{"compound": "Zr6NiCl15", "space_group": "Im-3m", "method": "DFT (r2SCAN)", "cell volume V [Å³]": 1084, "number of formula units Z": 2}
{"compound": "CaAg2Ge2", "space_group": "I4/mmm", "method": "DFT (r2SCAN)", "unit-cell volume [Å³]": 203.6, "number of atoms in the cell": 10}
{"compound": "Al2Si2AsP", "space_group": "Cm", "method": "DFT (r2SCAN)", "unit cell volume [Å³]": 510.8, "number of formula units Z": 4}
{"compound": "Al3BSb2As2", "space_group": "Pmm2", "method": "DFT-PBE", "cell volume (Z = 1) [Å³]": 192.0, "volume per atom [Å³]": 24.00}